formula, space group, method, r2SCAN-calculated gap in the absence of spin-orbit effects [eV]
CdBiLiF₆, No. 163, DFT (r2SCAN), 4.63
Pa₂Ag₂BaO₇, No. 71, DFT (r2SCAN), 1.74
Sr₂Si₂Se₅, No. 14, DFT (r2SCAN), 2.38